Formula  Symmetry  Theory  Remark  Energy relative to the P-3m1 order with 0% unlike pairs [meV/atom]
ZrTaGaC  P63mc  GGA-PBEsol  doubtful  -36.55